DFT results

r2SCAN+rVV10 gives Tl2TcBr6 (space group Fm-3m, #225) a hull distance of 0.0 meV/atom, an energy of cohesion of 3.06 eV atom⁻¹, a crystallographic density Dx of 6.12 g/cm3 and a ΔHf (incl. SOC) of -0.770 eV atom⁻¹.
HSE06 + spin-orbit coupling predicts that electrons in Ge4Te3Se (space group R3m) has a thermopower at 600 K for a doping level of 1e+18 cm⁻³ of -95 uV/K, a thermopower at 600 K for a doping level of 1e+19 cm⁻³ of -277 uV/K, a thermopower at 600 K for a doping level of 1e+20 cm⁻³ of -115 uV/K and a thermopower at 600 K for a doping level of 1e+21 cm⁻³ of -86 uV/K.
HSE06 + spin-orbit coupling predicts that conduction electrons in NaInS2 (space group R-3m, #166) has a thermopower at 900 K for a doping level of 1e+18 cm⁻³ of -628 uV/K, a thermopower at 900 K for a doping level of 1e+19 cm⁻³ of -431 uV/K, a thermopower at 900 K for a doping level of 1e+20 cm⁻³ of -239 uV/K and a thermopower at 900 K for a doping level of 1e+21 cm⁻³ of -90 uV/K.
HSE06 + spin-orbit coupling gives electrons in Ba2HfTe2S2 (space group I4/mmm) a thermopower at 600 K for a doping level of 1e+18 cm⁻³ of -485 uV/K, a thermopower at 600 K for a doping level of 1e+19 cm⁻³ of -306 uV/K and a thermopower at 600 K for a doping level of 1e+20 cm⁻³ of -114 uV/K.